Computed values

| compound | space group | theory | result |
|---|---|---|---|
| Ba2As | I4/mmm | r²SCAN+rVV10 | principal EFG component Vzz at the As site -3.31 ×10²¹ V/m²; As-site field-gradient asymmetry parameter 0.00; size of the As NMR quadrupolar coupling CQ 24.9 MHz; highest zero-field quadrupole resonance frequency of the As nuclei 12.4 MHz |
| Pt2Cu5Ga | Pbam, No. 55 | r2SCAN | principal EFG component Vzz at the Ga site 7.45 ×10²¹ V/m²; Ga-site field-gradient asymmetry parameter 0.09; size of the Ga NMR quadrupolar coupling CQ 30.8 MHz; highest zero-field quadrupole resonance frequency of the Ga nuclei 15.4 MHz |